{"compound": "Y3Sc5", "space_group": "Pmm2", "method": "DFT-r2SCAN", "mean Bader basin volume V_Bader of Y [Å³]": 28.6, "mean Bader basin volume V_Bader of Sc [Å³]": 27.2}
{"compound": "ordered W0.4Mo0.6Se2", "space_group": "Cm", "system": "sheet, thickness 1 layer", "method": "PET-OMAD-S+D3(BJ) (machine-learned potential)", "formation energy from the elements [eV atom⁻¹]": -0.48}
{"compound": "FeNaK3Cl6", "space_group": "C2/c", "method": "r²SCAN+U+rVV10", "conduction-band density-of-states effective mass [mₑ]": 18, "N_c at 300 K [cm^-3]": 2e+21, "separation between the lowest conduction band and the next one of the same spin [eV]": 0.18, "hole DOS effective mass [mₑ]": 21, "effective valence band density of states (300 K) [cm^-3]": 2.3e+21, "separation of the two highest valence bands in the VBM spin channel [eV]": 0.65}
{"compound": "ordered Sn0.25Ge0.75Se0.75Te0.25", "space_group": "Pm", "system": "biaxially strained by +2.4% in the (001) plane", "method": "DFT (LDA)", "calculated minimum vertical band gap [eV]": 0.652}
{"compound": "BeHgTe2", "space_group": "Cm", "method": "GW (G0W0 from r²SCAN)", "calculated band gap [eV]": 1.72}
{"compound": "CuAg2F6", "space_group": "P2_1/c", "method": "DFT-HSE06", "maximum absolute site-projected moment within Cu spheres [μ_B]": 0.82, "maximum absolute site-projected moment within Ag spheres [μ_B]": 0.62, "maximum absolute site-projected moment within F spheres [μ_B]": 0.16}
{"compound": "Ta2MgO6", "space_group": "P4_2/mnm", "system": "-0.8% axial strain in the [110] direction", "method": "DFT-HSE06", "lowest optical phonon frequency at Γ (imaginary shown as negative) [cm⁻¹]": 21.09}
{"compound": "CsCl-type CsI", "experiment": "electronic permittivity = 3.03 (CsCl type)", "method": "DFT (LDA)", "ion-clamped dielectric constant": 3.71}
{"compound": "ordered CoTeBr0.5Cl0.5", "space_group": "Pmm2", "method": "r²SCAN+rVV10", "mean Bader basin volume V_Bader of Co [Å³]": 11.4, "mean Bader basin volume V_Bader of Te [Å³]": 26.8, "mean Bader basin volume V_Bader of Br [Å³]": 30.6, "mean Bader basin volume V_Bader of Cl [Å³]": 26.6}
{"compound": "C14H28CuN2O12S2", "space_group": "P-1", "method": "r²SCAN+rVV10", "2p orbital population per N atom (occupied states)": 4.0, "barycentre of the filled part of the N 2p band referenced to the valence band edge E_v [eV]": -7.26, "1s orbital population per H atom (occupied states)": 0.6, "barycentre of the filled part of the H 1s band referenced to the valence band edge E_v [eV]": -6.20, "3d orbital population per Cu atom (occupied states)": 9.2, "barycentre of the filled part of the Cu 3d band referenced to the valence band edge E_v [eV]": -1.84}
{"compound": "SnSiTe2", "space_group": "Cm", "method": "r²SCAN+rVV10", "magnetization M [μB per atom]": 0.00}
{"compound": "InB2N3", "space_group": "P6_3/m", "method": "optB88-vdW", "m_e* [mₑ]": 0.30}
{"compound": "Pd2LaCa2", "space_group": "P2_1/m", "method": "DFT-r2SCAN", "width of the hyperbolic frequency range [eV]": 0.00, "average interband contribution to Im(ε) in the 800–2500 nm range": 32}
{"compound": "In2PdTi", "space_group": "P4/mmm", "method": "DFT-r2SCAN", "formation energy from the elements [eV atom⁻¹]": -0.41}
{"compound": "Ru5WSc2B2", "space_group": "P4/mbm", "method": "DFT-r2SCAN", "CIE L*": 79, "a*": -2, "yellowness (b*)": 0.00, "C*": 2}
{"compound": "SnAgCu4", "space_group": "F-43m", "method": "DFT-r2SCAN", "CIE L*": 84, "a*": 3, "yellowness (b*)": 3, "C*": 4}